{"compound": "LiHI", "space_group": "Immm", "method": "r2SCAN+rVV10", "E_hull [meV atom⁻¹]": 35, "cohesion energy [eV/atom]": 2.68, "ρ_calc [g/cm^3]": 2.87, "formation enthalpy with spin-orbit coupling [eV/atom]": -0.867}
{"compound": "Sc2RhNi", "space_group": "P4/mmm, no. 123", "method": "DFT (LDA)", "ΔHf [eV/atom]": -0.76}
{"compound": "La2ScPt3Si4", "space_group": "P-4m2, no. 115", "method": "DFT-r2SCAN", "DOS(EF) (with SOC) [per eV per atom]": 0.40, "atomization energy per atom with SOC [eV/atom]": 5.71}
{"compound": "NiRh4Zn2Ge", "space_group": "P4/mmm, no. 123", "method": "DFT-r2SCAN", "spectral extent of optical hyperbolicity [eV]": 0.00, "average interband ε₂ between 800 and 2500 nm": 34}
{"compound": "Hf4MoIr3", "space_group": "I4/mmm, no. 139", "method": "r2SCAN+SOC", "electronic DOS in a window of about ±0.2 eV centered on the Fermi energy [states/eV per atom]": 0.343}
{"compound": "ScNiCuSn", "space_group": "F-43m", "method": "DFT-r2SCAN", "number of electrons in occupied 5s states per Sn atom": 1.4, "barycentre of the filled part of the Sn 5s band referenced to the Fermi energy [eV]": -8.56, "number of electrons in occupied 5p states per Sn atom": 3.4, "barycentre of the filled part of the Sn 5p band referenced to the Fermi energy [eV]": -3.67}
{"compound": "CaHfO3–4H-SiC interface", "method": "r2SCAN with hybrid band edges", "remark": "a learned potential made the glass", "hole tunneling barrier [eV]": 2.524}
{"compound": "Ba2YAu5S6", "space_group": "C2/m", "method": "DFT-HSE06", "theoretical energy gap [eV]": 1.42}
{"compound": "HfTaO3N", "space_group": "P21, no. 4", "method": "DFT-HSE06", "ion-clamped dielectric constant": 5.50, "frequency of the softest optical mode at the Brillouin-zone center [cm^-1]": 126, "highest zone-centre phonon wavenumber with the longitudinal-optical (LO) correction [cm^-1]": 833}
{"compound": "ordered Hf2BeGe0.5Si0.5Te", "space_group": "Pmm2, no. 25", "method": "r2SCAN+rVV10", "ρ_calc [g/cm^3]": 9.53, "energy relative to competing phases [meV atom⁻¹]": -22, "cohesion energy [eV/atom]": 5.62, "DOS at EF [per eV per atom]": 0.26}
{"compound": "ordered Nb2In0.5Al0.5C", "space_group": "P-6m2, no. 187", "method": "DFT-r2SCAN", "principal component of the electric field gradient at the indium site [×10²¹ V/m²]": -20.2, "In-site field-gradient asymmetry parameter": 0.00, "modulus of the indium nuclear quadrupole coupling e²Qq/h [MHz]": 376, "highest nuclear quadrupole resonance frequency of indium [MHz]": 62.7, "principal component of the electric field gradient at the aluminum site [×10²¹ V/m²]": -4.23, "Al-site field-gradient asymmetry parameter": 0.00}
{"compound": "Hf7Ni3", "space_group": "P63mc, no. 186", "method": "DFT-r2SCAN", "ΔHf [eV/atom]": -0.28}
{"compound": "KNaMn2F6", "space_group": "Cm", "method": "r2SCAN+U", "energy offset ΔE to the next same-spin valence band [eV]": 0.01}
{"compound": "Mn4Ni15Zn", "space_group": "P4/mmm, no. 123", "method": "r2SCAN+SOC", "spin contribution to the magnetization [T]": 1.22}
{"compound": "C3H10Mn2N2Se2", "space_group": "Cmc21, no. 36", "method": "r2SCAN+rVV10", "average self-force constant of N [N/m]": 744, "average self-force constant of H [N/m]": 237, "average self-force constant of Mn [N/m]": 117, "average self-force constant of C [N/m]": 808, "average self-force constant of Se [N/m]": 106}
{"compound": "PbCd2S3", "space_group": "Imm2", "system": "+4.5% uniaxial strain along [001]", "method": "DFT-r2SCAN", "theoretical smallest valence-to-conduction band gap at the same k-point [eV]": 2.200}
{"compound": "Tb4SiBr6", "space_group": "Pbam, no. 55", "method": "r2SCAN+rVV10", "luminous transmittance T_lum for a 10 nm thin film [%]": 48, "spectral extent of optical hyperbolicity [eV]": 1.04, "average interband ε₂ between 800 and 2500 nm": 0.70}
{"compound": "strontium zirconate (SrZrO3)", "space_group": "C2/m, no. 12", "method": "DFT-HSE06", "theoretical energy gap [eV]": 5.30}
{"compound": "Sc3Ni2Cu", "space_group": "P-3m1, no. 164", "method": "DFT-PBEsol", "ΔHf [eV/atom]": -0.42}
{"compound": "samarium borate (SmBO3)", "space_group": "P-1, no. 2", "system": "Sm-site Zr, site 2i at 0.44 0.22 0.81", "method": "r2SCAN with HSE06 band edges", "emission FWHM at 300 K for hole capture in charge state 0 [eV]": 0.74}
{"compound": "Sn3AsSe6", "space_group": "P21/m", "method": "r2SCAN+rVV10", "number of electrons in occupied 5s states per Sn atom": 1.6, "barycentre of the filled part of the Sn 5s band referenced to the Fermi energy [eV]": -6.94, "number of electrons in occupied 5p states per Sn atom": 1.9, "number of electrons in occupied 4s states per As atom": 1.9, "barycentre of the filled part of the As 4s band referenced to the Fermi energy [eV]": -10.70, "number of electrons in occupied 4p states per As atom": 2.7}
{"compound": "Ba4AgCuO6", "space_group": "Cmcm, no. 63", "method": "DFT-r2SCAN", "root-mean-square displacement of silver atoms along a at 298 K [Å]": 0.075, "RMS atomic displacement (Ag, b axis, 298 K) [Å]": 0.090, "Ag c-axis RMS displacement at 298 K [Å]": 0.097, "root-mean-square displacement of barium atoms along a at 298 K [Å]": 0.079, "RMS atomic displacement (Ba, b axis, 298 K) [Å]": 0.090, "Ba c-axis RMS displacement at 298 K [Å]": 0.091}
{"compound": "hexagonal close-packed yttrium", "method": "DFT-r2SCAN", "largest site-resolved magnetic moment [μ_B]": 0.41, "saturation magnetic polarisation Js [T]": 0.24, "abs(P(EF)) [%]": 7, "min(E_non-FM) − EFM [meV per magnetic atom]": 6}
{"compound": "Ag(111)/BaO(110) interface", "method": "r2SCAN+rVV10 with HSE06 band edges", "n-type Schottky barrier [eV]": 1.36}
{"compound": "CdGaON", "space_group": "Pca21, no. 29", "method": "DFT-r2SCAN", "vibrational free energy at 50 K [meV atom⁻¹]": 62, "vibrational free energy at 100 K [meV atom⁻¹]": 60, "vibrational free energy at 200 K [meV atom⁻¹]": 48, "vibrational free energy at 298 K [meV atom⁻¹]": 29, "vibrational free energy at 600 K [meV atom⁻¹]": -67, "vibrational free energy at 1000 K [meV atom⁻¹]": -249}
{"compound": "Sc5Ga2Bi", "space_group": "I4/mcm, no. 140", "method": "DFT-r2SCAN", "Bi atomic magnetic moment μ(Bi) [μ_B]": -0.04}
{"compound": "Cs2NaTlI4", "space_group": "P2/m, no. 10", "method": "r2SCAN+rVV10", "ΔHf [eV/atom]": -1.40}
{"compound": "Cs3AgMn2Cl9", "space_group": "P-3m1, no. 164", "method": "DFT-HSE06", "theoretical Eg (one spin channel) [eV]": 5.27}
{"compound": "Ti2Pd2Au3", "space_group": "C2/m, no. 12", "method": "DFT-r2SCAN", "unscreened plasma energy of the conduction electrons [eV]": 2.54, "minimum Drude plasma frequency over polarization directions [eV]": 2.00, "ħω of the lowest plasmon [eV]": 11.02, "solar absorptance at zero transmittance [%]": 45, "luminous transmittance T_lum for a 10 nm thin film [%]": 18, "spectral extent of optical hyperbolicity [eV]": 0.00}
{"compound": "ordered Mg0.5Cd0.5Se0.25Te0.75", "space_group": "Pm, no. 6", "method": "LAK", "electron effective mass [m0]": 0.17}
{"compound": "spinel LiTi2O4", "method": "rVV10", "ΔHf [eV/atom]": -3.04}
{"compound": "CaNi2Ga3", "space_group": "Cmcm, no. 63", "method": "DFT-r2SCAN", "electronic DOS at the Fermi energy [per eV per atom]": 0.48}